Simulation summary

Sr2EuSbO6 [R-3, no. 148]
functional: DFT-r2SCAN
convex hull distance ΔE_hull: 8 meV atom⁻¹
atomization energy per atom: 5.26 eV atom⁻¹
D_calc: 6.25 g/cc
E_form (SOC): -2.732 eV atom⁻¹
experiment: Sr2EuSbO6 (tetragonal): density 6.3 g/cm³